First-principles data

Formula	Space group	System	Functional	Remark	Formation energy [eV]
SnMg₆O₈	Fm-3m	neutral O vacancy (V_O), site 24e at 0.24 0 0, O-rich	r2SCAN	-	5.34
Ba₉Ge₄O	C2/m	neutral Ba vacancy (V_Ba) (14-fold site), 28-atom cell, from the pure elements	r²SCAN+D3(BJ)-ATM	-	2.33
InPd₃La₂Si₄	P-4m2	neutral Pd-on-La antisite (Pd_La), 30-atom cell, from the pure elements	PET-OMat-S (machine-learned potential)	-	3.59
Ta₂Cd₂O₇	Fd-3m	neutral O vacancy (V_O), O-rich	r2SCAN	-	4.05
AuPt₃La₄	Pm-3m	neutral Au vacancy (V_Au), 32-atom cell, from the pure elements	r2SCAN	-	1.53
TiHf₄S₄Se₆	P3m1	neutral Hf vacancy (V_Hf) (site 4 of 4), 45-atom cell, from the pure elements	r²SCAN+D3(BJ)	-	8.28
Ti₂NbSr₃O₉	P-3m1	neutral O vacancy (V_O) (next to 2 Ti), 30-atom cell, from the pure elements	HSE06	doubtful: it includes the strain energy of another functional's geometry	6.38
herzenbergite (SnS)	-	neutral Sn vacancy (V_Sn), Sn-rich	r²SCAN+rVV10	-	1.82
Al₂Cu₄AgNi	R3m	neutral Al-on-Ag antisite (Al_Ag), 32-atom cell, from the pure elements	rev-vdW-DF2	doubtful: it includes the strain energy of another functional's geometry	-0.57
V₂ZnO₄	I4₁/a	neutral Zn vacancy (Vac_Zn), Zn-rich	r²SCAN+U	-	2.89
AuPd	Pmma	neutral Au vacancy (V_Au), 32-atom cell, Au-rich	r2SCAN	-	1.46
Y₄N₂Se₂S	C2/m	neutral N vacancy (V_N), N-rich	r2SCAN	-	3.63